First-principles data

At the PET-OMat-S+D3(BJ) (machine-learned potential) level, Mg5Be2Se3Te4 in R3m shows a conventional cell volume (hexagonal axes, 42 atoms) of 1117 Å³.
According to r²SCAN+rVV10, C5H3Cl2N in Fmm2 has a unit cell volume (44 atoms) of 585.4 Å³.
According to r²SCAN, Hf2GeN in P63/mmc has a cell volume V of 121.4 Å³ and a number of atoms in the cell of 8.
According to GGA-PBEsol, vanadium(IV) sulfide in P4_2/mnm has a unit-cell volume (6 atoms) of 100.9 Å³.
At the PBE+D3(BJ) level, Sb4Se3SI4 in Pm shows a cell volume V (Z = 1) of 363.1 Å³ and a volume per atom of 30.26 Å³.
According to HSE, Al6WO12 in R-3 has a cell volume V (hexagonal axes) of 504.4 Å³ and a number of formula units Z of 3.
According to HSE, Zr3SnO8 in I-42m has a conventional cell volume (24 atoms) of 271.0 Å³ and a volume per atom of 11.29 Å³.
According to SCAN+rVV10, MoCo in Pmma has a volume of the conventional unit cell of 50.00 Å³ and a number of atoms in the cell of 4.